CoAuTe4 [P2/m]
functional: r²SCAN+rVV10
second-order elastic constant C46: 11.2 GPa

Pt2ZnSi2 [C2/m]
functional: DFT-r2SCAN
second-order elastic constant C46: -12.3 GPa

C26H20N4O18Tb2 [P-1]
functional: r²SCAN+rVV10
second-order elastic constant C24: 6.2 GPa
second-order elastic constant C25: 0.1 GPa
second-order elastic constant C26: -10.5 GPa
second-order elastic constant C34: 1.2 GPa
second-order elastic constant C35: -5.6 GPa
second-order elastic constant C36: -1.1 GPa

TaMoC [C2/m]
functional: DFT-r2SCAN
second-order elastic constant C11: 466 GPa
second-order elastic constant C12: 185 GPa
second-order elastic constant C13: 185 GPa
second-order elastic constant C22: 525 GPa
second-order elastic constant C23: 113 GPa
second-order elastic constant C33: 489 GPa